crystal & space group & system & functional & remark & result & measured \\
\hline
BaCoRuP2 & I-4m2, No. 119 & - & r²SCAN & - & colour CIELAB (L*) 70; colour CIELAB (a*) 0.00; colour CIELAB (b*) 5; colour CIELAB (C*) 5 & - \\
Cr & Im-3m, No. 229 & - & HSEsol & - & Debye temperature 585 K & Debye temperature 630 K (bcc) \\
Ba2ScO3F & I4mm & Cr on Sc's site, in the growth that favours it most & r²SCAN with HSE06 band edges & - & formation energy with Fermi level at valence band top (charge +3) -4.52 eV; formation energy with Fermi level at valence band top (charge +2) -3.68 eV; formation energy with Fermi level at valence band top (charge +1) -2.18 eV; formation energy with Fermi level at valence band top (charge 0) -0.09 eV; formation energy with Fermi level at valence band top (charge -1) 4.33 eV & - \\
Mg3RuAg2In3 & P-62m, No. 189 & - & r²SCAN & - & width of hyperbolic range 0.00 eV; mean interband ε2 from 800 to 2500 nm 45 & - \\
Na2PbCuF6 & P21/c, No. 14 & - & r²SCAN+U & - & sizes of spin moments (with spin-orbit coupling, Cu) 0.80 μB & - \\
ScPt2Si3 & C2/m & - & r²SCAN & - & colour CIELAB (L*) 74; colour CIELAB (a*) -1; colour CIELAB (b*) 0.00; colour CIELAB (C*) 1 & - \\
tetragonal CHN & - & - & HSE06+BSE & - & binding energy of the lowest direct exciton 4.710 eV; energy of the lowest bright exciton 5.003 eV; refractive index at 589 nm with excitons 1.597 & - \\
La4CrOS6 & Cm & - & r²SCAN and HSE06 & has imaginary modes & electronic permittivity 6.41; refractive index 2.53; birefringence 0.044; reflectance below the gap 0.188; electronic polarisability 41.0 Å³ per formula unit; highest polar longitudinal frequency 406 cm-1 & - \\